| formula | symmetry | system | functional | result |
|---|---|---|---|---|
| lanthanum orthovanadate | P4/nbm | electron transport | r²SCAN+SOC | maximum PF/τ at 300 K with a Seebeck coefficient of at least 100 μV/K in magnitude 12 ×10¹⁰ W/(m K² s) |
| BiCd2I | I-42d | - | r²SCAN+rVV10 | effective mass of conduction electrons within the a–b plane 0.050 mₑ; electron effective mass along [001] 0.041 mₑ |
| YRh3C | Pm-3m | - | r2SCAN meta-GGA | unscreened plasma energy ħω_pl 2.0 eV; root mean square electron velocity on the Fermi surface 0.47 ×10⁶ m/s; D(EF) including both spins 0.09 per eV per atom; Eliashberg coupling constant λ 0.12; transport EPC parameter 0.10; phonon energy ħω where cumulative λtr(ω) reaches λtr/2 15 meV |
| Ba2VS3F2 | Pnma | - | r2SCAN meta-GGA | site-resolved magnetic moment (V) 0.96 μB |
| AgNbP2O8 | C2/m | electron transport | HSE06+SOC | Seebeck coefficient (1e+18 cm⁻³ doping, 300 K) -611 μV/K; Seebeck coefficient (1e+19 cm⁻³ doping, 300 K) -414 μV/K; Seebeck coefficient (1e+20 cm⁻³ doping, 300 K) -227 μV/K; Seebeck coefficient (1e+21 cm⁻³ doping, 300 K) -90 μV/K |
| CoZn3O4 | Pmn21 | - | r²SCAN+U | NN Zn–O separation 1.97 Å; NN Co–O separation 1.99 Å |
| GaCa2Br | P21/m | - | r²SCAN+rVV10 | interband imaginary permittivity ε″ at 0.5 eV 13; interband imaginary permittivity ε″ at 0.75 eV 9.6; interband imaginary permittivity ε″ at 1 eV 9.6; interband imaginary permittivity ε″ at 1.25 eV 15; interband imaginary permittivity ε″ at 1.5 eV 14; interband imaginary permittivity ε″ at 2 eV 12 |
| InNa2K3Br6 | C2/m | - | r²SCAN+rVV10 | E_hull 33 meV/atom; cohesive energy per atom 3.06 eV per atom; mass per unit volume 3.28 g cm⁻³ |